First-principles data

## Mg2SnSiP4 (space group I-4)
r²SCAN+rVV10 results
shear modulus: 33 GPa
Young's modulus: 85 GPa

## rock salt strontium monotelluride (space group Fm3̄m)
r²SCAN+rVV10 results
volume: 37.0 Å³/atom

## monolayer PbI₂ stacked on monolayer In2Se3-down
r²SCAN+rVV10 results
binding energy: 9.61 meV/Å²
spacing: 3.652 Å

## InPo (space group R3m)
HSE06 results
calculated least direct gap: 0.09 eV
calculated band gap with spin-orbit coupling: 0.06 eV
calculated least direct gap with spin-orbit coupling: 0.14 eV

## intermetallic ZrNiCuIn (space group F4̄3m)
r²SCAN results
absorption of a small sphere in water (400 to 700 nm): 13 μm²/μm³
absorption of a small sphere in water (700 to 1350 nm): 5.6 μm²/μm³

## barium palladium germanide Ba₂PdGe₆ (space group P3̄m1)
r²SCAN results
states at the Fermi level: 0.26 per eV per atom

## C₁₀H₁₀ClNO₄ (space group P2₁/m)
r²SCAN+rVV10 results
bulk over shear modulus: 2.40
longitudinal sound speed: 3.87 km/s
transverse sound speed: 2.00 km/s
mean sound speed: 2.24 km/s
Debye temperature: 315 K
minimum lattice thermal conductivity: 0.98 W/(m K)

## Ra₂NBr (space group R3̄m)
r²SCAN+rVV10 shifted to the HSE06 gap results
calculated onset above band gap: 0.97 eV
onset of direct absorption at 10 per μm: 2.98 eV
direct absorption at 589 nm: 0.20 per μm
efficiency of an ideal solar cell 0.5 μm thick by direct absorption: 9.4 %

## intermetallic LaY₂Mg₃ (space group P4/mmm)
r²SCAN results
field gradient Vzz (La): -7.25 ×10²¹ V/m²
field gradient's asymmetry (La): 0.00
quadrupole coupling size (La): 36.1 MHz
highest NQR line (La): 7.74 MHz
field gradient Vzz (Y): 0.31 ×10²¹ V/m²
field gradient's asymmetry (Y): 0.00

## rubidium sodium rhenium oxide Rb₂Na₃ReO₆ (space group C2/m), fluorine atom occupying an oxygen lattice site (F_O), 4i Wyckoff site with reduced coordinates (0.3, 0, 0.67)
HSE06 results
remark: further charges may be stable
transition level above valence band (+1/0): 2.73 eV
transition level below conduction band (+1/0): 0.81 eV

## Li2MnAlO4 (space group Pmn21)
PBEsol results
density of states within about 0.4 eV of the Fermi level: 0.194 states/eV per atom
spin polarisation near the Fermi level: 100 %
largest spin moment on one atom: 3.480 μB

## lanthanum yttrium nitride LaY₂N₃ (space group C2/m), hole transport
HSE06 with spin–orbit coupling results
Seebeck coefficient at 600 K (doping 1e+18 per cm³): 692 μV/K
Seebeck coefficient at 600 K (doping 1e+19 per cm³): 495 μV/K
Seebeck coefficient at 600 K (doping 1e+20 per cm³): 306 μV/K
Seebeck coefficient at 600 K (doping 1e+21 per cm³): 145 μV/K